{"compound": "TiTa3Si2C6", "space_group": "P3m1", "method": "DFT-LDA", "density of states within about 0.4 eV of the Fermi level [states/eV per atom]": 0.271}
{"compound": "K2Hf3OF12", "space_group": "R-3m", "system": "at 300 K", "method": "DFT (r2SCAN)", "median speed (heat carriers along the worst direction) [km/s]": 1.1, "median lifetime (heat carriers along the worst direction) [ps]": 9.1}
{"compound": "Tl₂SnCl₆", "space_group": "Fm3̄m", "method": "r2SCAN+rVV10 shifted to the HSE06 gap", "onset of direct absorption at 10 per μm [eV]": 4.92, "direct absorption at 589 nm [per μm]": 0.00, "efficiency of an ideal solar cell 0.5 μm thick by direct absorption [%]": 0.0}
{"compound": "LaCo2In", "space_group": "Pmma", "method": "DFT (r2SCAN)", "nearest neighbours (Co–Co) [Å]": 2.44, "nearest neighbours (La–Co) [Å]": 2.77, "nearest neighbours (Co–In) [Å]": 2.78}
{"compound": "Ti₃PdN", "space_group": "Pm3̄m", "method": "DFT (r2SCAN)", "field gradient Vzz (Ti) [×10²¹ V/m²]": -8.02, "field gradient's asymmetry (Ti)": 0.00, "quadrupole coupling size (Ti) [MHz]": 47.9, "highest NQR line (Ti) [MHz]": 10.3, "field gradient Vzz (Pd) [×10²¹ V/m²]": 0.00, "field gradient Vzz (N) [×10²¹ V/m²]": 0.00}
{"compound": "Y3Ir2", "space_group": "R-3c", "method": "DFT (r2SCAN)", "unscreened plasma energy of free electrons [eV]": 2.91, "lowest plasmon [eV]": 12.59, "sunlight absorbed by an opaque piece [%]": 49, "daylight through a 10 nm film [%]": 28, "width of hyperbolic range [eV]": 0.00, "mean interband ε2 from 800 to 2500 nm": 27}
{"compound": "BaRh₂Cu₃", "space_group": "P6/mmm", "system": "keeping the BaRh₂Zn₃ lattice", "method": "hybrid DFT (HSE06)", "computed band gap [eV]": 0.0}
{"compound": "Bi6SeO12", "space_group": "R-3", "system": "at 300 K", "method": "DFT (r2SCAN)", "median free path (heat carriers) [nm]": 12, "median speed (heat carriers) [km/s]": 1.9, "median lifetime (heat carriers) [ps]": 5.7}
{"compound": "Sr₂CuHfSe₅", "space_group": "Cmc2₁", "method": "r2SCAN+rVV10", "mean Bader charge (Sr) [e]": 1.51, "mean Bader charge (Cu) [e]": 0.41, "mean Bader charge (Hf) [e]": 2.10, "mean Bader charge (Se) [e]": -1.10}
{"compound": "Cr0.5Zn0.5Pt3", "space_group": "Pm-3m", "system": "random alloy", "method": "DFT (r2SCAN)", "energy of formation [eV/atom]": -0.4}
{"compound": "WMoS₂Se₂", "space_group": "P6̄m2", "method": "HSE06+D3(BJ)", "lowest optical phonon at the zone centre (negative if imaginary) [cm⁻¹]": 35.23}
{"compound": "ZnO (0001̄)/Hf₂Ga interface", "method": "r2SCAN with HSE06 band edges", "remark": "this method failed its lab check", "electron barrier [eV]": -0.42, "hole barrier [eV]": 2.92}
{"compound": "o-SiP", "system": "vacancy on the P sublattice (V_P), Wyckoff 4a (0, 0.11, 0.35), at the chemical potential limit that most favors the defect", "method": "r2SCAN+rVV10 with HSE06 band edges", "formation energy with Fermi level at valence band top (charge +1) [eV]": 2.30, "formation energy with Fermi level at valence band top (charge 0) [eV]": 2.52, "formation energy with Fermi level at valence band top (charge -1) [eV]": 3.25, "formation energy with Fermi level at valence band top (charge -2) [eV]": 5.43}
{"compound": "GaTeSiAs", "system": "two-dimensional (2D) nanosheet", "method": "PBEsol+D3(BJ)", "computed smallest direct gap [eV]": 1.208}
{"compound": "orthorhombic YCuS₂ (100)/monoclinic ZrO₂ (111) heterostructure", "method": "r2SCAN+rVV10 with HSE06 band edges", "valence offset (film less substrate) [eV]": 2.45, "conduction offset (film less substrate) [eV]": -0.10}
{"compound": "RbK₂Mn₂F₇", "space_group": "I4/mmm", "method": "r2SCAN+U", "energy above hull [meV/atom]": 0.0, "density [g/cm³]": 3.52}